crystal	symmetry	case	method	result	lab value
ilmenite-type ZnMnO3	-	-	r²SCAN	frequency of the lowest Γ-point optical mode (negative values denote imaginary frequencies) 140.2 1/cm	-
Fe1 Ge1 K2 Te4	I-42m	-0.5% axial strain in the [001] direction	SevenNet-l3i5+D3(BJ) (machine-learned potential)	frequency of the lowest Γ-point optical mode (negative values denote imaginary frequencies) 37.52 1/cm	-
Y3PdAg2	P-3m1	-	GGA-PBEsol	frequency of the lowest Γ-point optical mode (negative values denote imaginary frequencies) 43.77 1/cm	-
Al4SiC4	P63mc	+2.25% uniaxial strain along [11-20], other dimensions held	GGA-PBEsol	frequency of the lowest Γ-point optical mode (negative values denote imaginary frequencies) 80.41 1/cm; one-third of the trace of the high-frequency dielectric tensor 8.046; mean long-wavelength refractive index 2.837	-
geikielite (magnesium metatitanate)	-	-	r²SCAN	frequency of the lowest Γ-point optical mode (negative values denote imaginary frequencies) 226.7 1/cm; one-third of the trace of the high-frequency dielectric tensor 4.385; mean long-wavelength refractive index 2.094; birefringence (ne − no) -0.272	refractive index = 2.19 (geikielite (hexagonal), mean index)
Ti2WPd3Ge3	Amm2	-	PET-OMAD-S (machine-learned potential)	frequency of the lowest Γ-point optical mode (negative values denote imaginary frequencies) 92.82 1/cm	-
Ag1 I2 Li4 N1	Immm	-	r²SCAN	frequency of the lowest Γ-point optical mode (negative values denote imaginary frequencies) 55.65 1/cm	-
Co1 Ni5	P4/mmm	-1.6% axial strain in the [110] direction	GGA-PBEsol	frequency of the lowest Γ-point optical mode (negative values denote imaginary frequencies) 110.6 1/cm	-